When orthorhombic W₂CoRh [Pmm2] is calculated with PBEsol, the D(E) averaged from about 0.2 eV below to about 0.2 eV above EF is 0.791 states/eV per atom, the mean Fermi velocity ⟨vF⟩ is 4.415 10⁵ m/s, the isotropic shear modulus μ (Hill approximation) is 143.0 GPa, the Young's modulus (Voigt–Reuss–Hill average) is 371.9 GPa, the direction-averaged ωp is 6.017 eV and the (ρλ)_avg over directions is 7.071 10⁻¹⁶ Ω m².
We ran r2SCAN on orthorhombic GdIrCu [Imma] and found that its per-atom electron population of the occupied Gd(5d) states is 2.3, its EF-referenced center of mass of the occupied Gd 5d partial DOS is -2.92 eV, its per-atom electron population of the occupied Gd(4f) states is 7.1, its EF-referenced center of mass of the occupied Gd 4f partial DOS is -5.11 eV, its per-atom electron population of the occupied Ir(5d) states is 8.1 and its EF-referenced center of mass of the occupied Ir 5d partial DOS is -2.71 eV.